{"compound": "InLiMn2Sn2", "space_group": "Imma", "method": "BEEF-vdW", "remark": "another spin order may be lower", "magnetic moment [μB per formula unit]": 6.69}
{"compound": "MgPaRb2Se4", "space_group": "P2/m", "method": "r2SCAN+rVV10", "magnetic moment [μB per formula unit]": 0.00}
{"compound": "Ta3Co2Ga2", "space_group": "I4/mmm", "method": "r2SCAN", "remark": "the magnetic order is undecided", "magnetic moment [μB per formula unit]": 0.00}
{"compound": "Br2Cr2OTe", "space_group": "Pmm2", "method": "PBE", "remark": "another spin order may be lower", "magnetic moment [μB per formula unit]": 6.50}
{"compound": "AsCu3Te4", "space_group": "I-42m", "method": "PBEsol", "magnetic moment [μB per formula unit]": 0.00}
{"compound": "CaMnSn", "space_group": "P4/nmm", "method": "PBE", "magnetic moment [μB per formula unit]": 0.00}
{"compound": "AlPSeZn", "space_group": "R3m", "method": "r2SCAN", "magnetic moment [μB per formula unit]": 0.00}
{"compound": "BaAu3Bi3", "space_group": "P63/m", "method": "r2SCAN+rVV10", "magnetic moment [μB per formula unit]": 0.00}
{"compound": "H2LiRb", "space_group": "P4/nmm", "method": "PBE", "magnetic moment [μB per formula unit]": 0.00}
{"compound": "MgN2Ti4", "space_group": "Cmcm", "method": "r2SCAN", "remark": "the magnetic order is undecided", "magnetic moment [μB per formula unit]": 0.00}
{"compound": "Fe6GeIn", "space_group": "P4/mmm", "method": "r2SCAN", "remark": "another spin order may be lower", "magnetic moment [μB per formula unit]": 15.34}
{"compound": "Cu2FeGeS4", "space_group": "Pmn2_1", "method": "r2SCAN", "magnetic moment [μB per formula unit]": 0.00}